DFT results

Within DFT (r2SCAN), Zn$_{6}$Ge$_{3}$Se$_{5}$S$_{7}$ (space group P222$_{1}$) is found to have a calculated Kane energy of the transition across the least direct gap of 0.01 eV.
Na$_{4}$P$_{2}$Se$_{6}$ (space group Cmce) was studied in r2SCAN+rVV10, where its calculated Kane energy of the transition across the least direct gap equals 0.62 eV.
CaMgBeN2 (space group C2/m) was studied in DFT (r2SCAN), where its calculated Kane energy of the transition across the least direct gap equals 0.00 eV.
RbKWO$_{4}$ (space group C2/m) (gap: HSE06, wavelength: 589, thickness: 500) was studied in DFT (r2SCAN), where its calculated Kane energy of the transition across the least direct gap equals 0.00 eV.
Cs$_{2}$KAlAs$_{2}$ (space group Ibam) (gap: HSE06, wavelength: 589, thickness: 500) was studied in r2SCAN+rVV10, where its calculated Kane energy of the transition across the least direct gap equals 0.00 eV.
Within DFT (r2SCAN), Ca$_{2}$(O$_{2}$)F$_{2}$ (space group P$\bar{3}$m1) (gap: HSE06, wavelength: 589, thickness: 500) is found to have a calculated Kane energy of the transition across the least direct gap of 0.37 eV.
Within DFT (r2SCAN), LiMoO$_{2}$(AsO$_{4}$) (space group Pna2$_{1}$) is found to have a calculated Kane energy of the transition across the least direct gap of 0.04 eV.
ordered Rb$_{0.5}$Na$_{0.5}$Br$_{3}$ (space group P2/m) was studied in DFT (r2SCAN), where its calculated Kane energy of the transition across the least direct gap equals 0.47 eV.
hexagonal SrNiO3 (space group P63/mmc) was studied in DFT (r2SCAN), where its calculated Kane energy of the transition across the least direct gap equals 0.00 eV and its calculated height of the onset of absorption above the band gap equals 0.45 eV.
Within DFT (r2SCAN), BeCN2 (space group I-4m2) (gap: HSE06, wavelength: 589, thickness: 500) is found to have a calculated Kane energy of the transition across the least direct gap of 0.03 eV.
Within r2SCAN+rVV10, defect chalcopyrite HgAl$_{2}$Se$_{4}$ is found to have a calculated Kane energy of the transition across the least direct gap of 6.01 eV.
sulvanite Cu$_{3}$VS$_{4}$ (space group P$\bar{4}$3m) was studied in r2SCAN+rVV10, where its calculated Kane energy of the transition across the least direct gap equals 0.00 eV.
Within DFT (r2SCAN), Cs$_{2}$BiH (space group Pnma) is found to have a calculated Kane energy of the transition across the least direct gap of 0.00 eV and a calculated height of the onset of absorption above the band gap of 0.21 eV.
Within DFT (r2SCAN), Mg3SbAs (space group R-3) is found to have a calculated Kane energy of the transition across the least direct gap of 0.00 eV and a calculated height of the onset of absorption above the band gap of 0.68 eV.
Within DFT (r2SCAN), ordered GeTe$_{0.5}$Se$_{0.5}$ (space group Cm) is found to have a calculated Kane energy of the transition across the least direct gap of 1.87 eV.
calcium azide (space group Ccce) (gap: HSE06, wavelength: 546, thickness: 500) was studied in DFT (r2SCAN), where its calculated Kane energy of the transition across the least direct gap equals 0.06 eV.
Within DFT (r2SCAN), LiBaYTe3 (space group Cmcm) (gap: HSE06, wavelength: 589, thickness: 500) is found to have a calculated Kane energy of the transition across the least direct gap of 0.07 eV.
Ba$_{2}$MgMoN$_{4}$ (space group P2$_{1}$) was studied in DFT (r2SCAN), where its calculated Kane energy of the transition across the least direct gap equals 0.28 eV.
Within r2SCAN+rVV10, 3R-copper aluminum oxide is found to have a calculated Kane energy of the transition across the least direct gap of 3.07 eV.
Within DFT (r2SCAN), LiAg$_{2}$IrF$_{6}$ (space group R$\bar{3}$) (gap: HSE06, wavelength: 589, thickness: 500) is found to have a calculated Kane energy of the transition across the least direct gap of 0.00 eV.
Within DFT (r2SCAN), chalcopyrite silver aluminum sulfide is found to have a calculated Kane energy of the transition across the least direct gap of 1.87 eV.
Within r2SCAN+rVV10, LiBeN (space group P2$_{1}$/c) (gap: HSE06, wavelength: 589, thickness: 500) is found to have a calculated Kane energy of the transition across the least direct gap of 0.00 eV.
BSeCl (space group Amm2) was studied in r2SCAN+rVV10, where its calculated Kane energy of the transition across the least direct gap equals 2.74 eV.
niobium oxide dibromide (space group P$\bar{1}$) was studied in DFT (r2SCAN), where its calculated Kane energy of the transition across the least direct gap equals 0.05 eV.
Na3HTe (space group Pm-3m) was studied in DFT (r2SCAN), where its calculated Kane energy of the transition across the least direct gap equals 7.45 eV and its calculated height of the onset of absorption above the band gap equals 0.18 eV.
Ba$_{5}$SrO$_{2}$(CO$_{4}$)$_{2}$ (space group C2) (gap: HSE06, wavelength: 589, thickness: 500) was studied in DFT (r2SCAN), where its calculated Kane energy of the transition across the least direct gap equals 0.16 eV.
In2TaBrF6 (space group P-3) was studied in r2SCAN+rVV10, where its calculated Kane energy of the transition across the least direct gap equals 1.17 eV.
Sn$_{2}$OF$_{2}$ (space group C2/m) was studied in DFT (r2SCAN), where its calculated Kane energy of the transition across the least direct gap equals 2.26 eV.
beta-zirconium nitride iodide was studied in r2SCAN+D4, where its calculated Kane energy of the transition across the least direct gap equals 0.00 eV and its calculated height of the onset of absorption above the band gap equals 1.33 eV.
Cs$_{2}$AgI$_{5}$ (space group Pmm2) was studied in r2SCAN+rVV10, where its calculated Kane energy of the transition across the least direct gap equals 7.11 eV.
Mg$_{2}$ZnBN$_{3}$ (space group P6$_{3}$/mmc) was studied in r2SCAN+rVV10, where its calculated Kane energy of the transition across the least direct gap equals 3.04 eV.
Within r2SCAN+D4, NbSBr (space group R3m) is found to have a calculated Kane energy of the transition across the least direct gap of 0.89 eV.